As1 S3 Sc3 (P4_1, tetragonal) by r2SCAN meta-GGA -> B0 67 GPa
Sc3HfZr4 (Pmn21) by r2SCAN meta-GGA -> B0 80 GPa
Y5V2O12 (yttrium vanadium oxide) (P-1, triclinic) by r2SCAN+U -> B0 159 GPa
Mn2Ga2Ge (manganese gallium germanide) (C2/m, monoclinic) by r2SCAN meta-GGA -> B0 71 GPa